Computed values

Within r2SCAN meta-GGA, Ag₇Te₃S (Cm) is found to have a field gradient Vzz (S) of -6.65 ×10²¹ V/m², a field gradient's asymmetry (S) of 0.42, a quadrupole coupling size (S) of 11.2 MHz and a highest NQR line (S) of 5.74 MHz.
Within r2SCAN+rVV10, Cs₃NaAg₂P₂ (Pm) is found to have an energy above hull of 54 meV/atom, a cohesive energy of 2.49 eV/atom and a density of 4.52 g/cm³.
Within MACE-MPA-0 (machine-learned potential), BaSrCuSb2 (Cmc21) is found to have a bulk modulus of 20 GPa.
AgCu₂NbSe₄ (P4̄2m) was studied in r2SCAN and r2SCAN+rVV10, where its largest Pockels coefficient equals 0.62 pm/V, its largest n3r equals 10.4 pm/V and its largest n3r over the permittivity along the field equals 1.52 pm/V.
KNaLi₂Se₂ (P4mm) was studied in SevenNet-l3i5 (machine-learned potential) (remark: without LO-TO splitting), where its highest zone-center phonon frequency equals 354 cm-1.
A sheet of HfZr2NbS8 (C2/m) (1 layer) was studied in r2SCAN+D3(BJ), where its cleavage energy equals 0.37 J/m2.
Within vdW-DF-C09, CsAuSe (Cmcm) is found to have a mean electron effective mass of 0.29 m_e.
Within HSE06 hybrid DFT, KMgCoCl₅ (C2/c) is found to have a calculated least direct gap of 4.81 eV.
Within r2SCAN+U, LaFeO₄ (I4₁/amd) is found to have a formation energy of -2.17 eV/atom.
η-carbide Ti₃NiAl₂C was studied in r2SCAN meta-GGA, where its elastic constant (C11) equals 308 GPa, its elastic constant (C12) equals 99.1 GPa and its elastic constant (C44) equals 123 GPa.
Within r2SCAN meta-GGA, Na₃Ag₂IrO₆ (C2/m) is found to have a volume of 12.5 Å³/atom.
Ba₂Mg₃H₁₀ (C2/m) was studied in r2SCAN meta-GGA, where its elastic constant (C44) equals 40.8 GPa, its elastic constant (C55) equals 28.4 GPa, its elastic constant (C66) equals 33.2 GPa, its elastic constant (C15) equals -6.3 GPa, its elastic constant (C25) equals 1.2 GPa and its elastic constant (C35) equals 4.9 GPa.
A N interstitial (Nᵢ) in GaAl₂N₃ (Cc) was studied in r2SCAN with HSE06 band edges (remark: further charges may be stable), where its unpaired electrons (charge +3) equals 0.00, its unpaired electrons (charge +2) equals 1, its unpaired electrons (charge +1) equals 2, its unpaired electrons (charge 0) equals 1 and its unpaired electrons (charge -1) equals 0.00.
Within r2SCAN meta-GGA, Fr₂OsF₆ (P3̄m1) is found to have an energy above hull of 0.0 meV/atom, a density of 6.94 g/cm³ and a formation energy with spin-orbit coupling of -2.510 eV/atom.
Y₂RuSi (P2₁/m) was studied in HSE06 hybrid DFT, where its calculated band gap equals 0.00 eV.
Within HSE06 hybrid DFT, CaMgSnCl₆ (P3̄1c) is found to have a calculated least direct gap of 4.45 eV, a calculated band gap with spin-orbit coupling of 4.23 eV and a calculated least direct gap with spin-orbit coupling of 4.26 eV.
CaLaMgZn (P4mm) was studied in r2SCAN meta-GGA, where its width of hyperbolic range equals 0.00 eV and its mean interband ε2 from 800 to 2500 nm equals 40.
Within r2SCAN+U, CuMgP₂O₇ (C2) is found to have an energy above hull of 21 meV/atom and a density of 3.70 g/cm³.
Within r2SCAN+rVV10 with HSE06 band edges, a Pr antisite on the Cs site (Pr_Cs) in CsPrS₂ (R3̄m) (remark: further charges may be stable) is found to have a unpaired electrons outside 4f shells (charge +2) of 0.00 and a unpaired electrons outside 4f shells (charge +1) of 1.
Within DFT (PBEsol), ordered Hf₀.₂Zr₀.₈N (I4/mmm) (+1.5% (110) biaxial strain) is found to have a volume of 12.0 Å³/atom.
Within r2SCAN+U, ZnCoF₄ (C2/c) is found to have a distance to the next valence band of its spin of 0.00 eV.
YCo3B2 (P6/mmm) (on the lattice of ScCo3B2) was studied in r2SCAN meta-GGA (remark: doubtful), where its net magnetic moment equals 0.15 μB/atom.
Te vacancy in ZnIn2TeSe3 (P1) was studied in r2SCAN+rVV10 with HSE06 band edges, where its transition level above valence band (+2/0) equals 0.22 eV and its transition level below conduction band (+2/0) equals 1.44 eV.
La₈GeSe₇ (Fm3̄m) was studied in r2SCAN+rVV10, where its field gradient Vzz (Ge) equals 0.00 ×10²¹ V/m².